Calculated properties

compound, space group, case, theory, lowest optical phonon frequency at Γ (imaginary shown as negative) [cm-1]
KAgH2, C2/m, -, DFT-r2SCAN, 18.75
monoclinic SrCaY2Au4Zn4, #12, "(001) biaxial strain, ε = -1.2%", DFT-PBEsol, 41.81